First-principles data

formula  symmetry  theory  unit cell volume (Z = 4) [Å³]
orthorhombic CaB₂S₄  Cccm, #66  GGA-PBEsol  486.5